First-principles data

crystal & space group & case & theory & remark & result & expt. \\
\hline
cotunnite-type ZrO2 & Pnma & - & GGA-PBEsol & - & volumetric mass density 6.86 g/cm^3; signed distance to the hull of all other phases (positive above) 68 meV atom⁻¹ & ZrO2 (baddeleyite, P21/c): density = 5.82 g/cm³ (mineral) \\
VMoB3 & Cmcm & - & r²SCAN & - & real part ε1 of the complex permittivity for 633 nm light -3.5; absorptive part ε2 of the complex permittivity for 633 nm light 23 & - \\
Te2Se & C2 & - & r²SCAN & - & net magnetization 0.00 Bohr magnetons per atom & - \\
zinc-blende AlP & F-43m & - & a thermal average over PBEsol's bands (fitted to HSE06's, with spin-orbit coupling) & - & m*h,cond (HSE06 bands) 0.685 m0 & - \\
BeCdSn2P4 & I-4 & - & r²SCAN & - & static relative permittivity 12.7 & - \\
Sr2PtAl & R3m & -2% uniaxial strain along [11-20] & GGA-PBEsol & - & density of electronic states g(E) within roughly 0.2 eV on either side of the Fermi level 0.816 states/eV per atom; Fermi-surface average of vF 4.063 10⁵ m/s; strain-induced change in total energy 0.829 meV atom⁻¹; stress along the uniaxial loading direction (positive for tension) -0.355 GPa & - \\
AgAlTe2 & R-3m & - & MACE-MPA-0 (machine-learned potential) & - & compression modulus 49 GPa & - \\
MgPd4PtSb & P4/mmm & - & r²SCAN & - & modulus of elasticity in shear 55.0 GPa; Young's modulus E 147 GPa; negative ratio of transverse to axial strain 0.34; volumetric mass density 10.8 g/cm^3; bulk modulus −V(∂P/∂V) 149 GPa; universal anisotropic index 0.80 & - \\
Ca3Mg2Sb4 & C2/m & - & r²SCAN+rVV10 & - & V/N 28.7 Å3/atom & - \\
Ca2Ti3O8 & C2/m & antisite titanium on the calcium sublattice (Ti(Ca)) & HSE & further charges may be stable & (+2/+3) thermodynamic transition level above the valence band edge 0.88 eV; (+2/+3) thermodynamic transition level below the conduction band edge 3.53 eV; (+1/+2) thermodynamic transition level above the valence band edge 3.77 eV; (+1/+2) thermodynamic transition level below the conduction band edge 0.65 eV & - \\
Y2Rh4GaSi3 & P-4m2 & - & r²SCAN & - & unscreened Drude plasma energy 4.10 eV; smallest eigenvalue of the unscreened plasma frequency tensor 2.67 eV; lowest plasmon energy ħω_pl 18.01 eV; −ε1/ε2 at 633 nm 0.19; opaque-surface solar absorptance α_sol 40 %; T_lum (film thickness 10 nm) 34 % & - \\
Rb3Pb2CeSe6 & C2/m & - & r²SCAN+rVV10 & - & Pb-site Vzz -0.54 ×10²¹ V/m²; ηQ(Pb) 0.39 & - \\
Hf4TiN5 & R-3m & - & r²SCAN & - & net magnetization 0.00 Bohr magnetons per atom & - \\
SrLa2Mn2O7 & I4mm & - & r²SCAN+U & - & Fermi-level density of states 0.065 per eV per atom & - \\
MgCd2ZnTe4 & I-4 & electrons & r²SCAN + SOC & - & maximum S²σ/τ at 600 K for abs(S) ≥ 100 μV/K 3.9 ×10¹⁰ W/(m K² s); maximum S²σ/τ at 900 K for abs(S) ≥ 100 μV/K 8.9 ×10¹⁰ W/(m K² s) & - \\
MgNb4VO12 & P1 & - & r²SCAN+U & - & modulus of elasticity in shear 56.7 GPa; Young's modulus E 146 GPa; negative ratio of transverse to axial strain 0.29; volumetric mass density 4.82 g/cm^3; bulk modulus −V(∂P/∂V) 115 GPa; universal anisotropic index 0.47 & - \\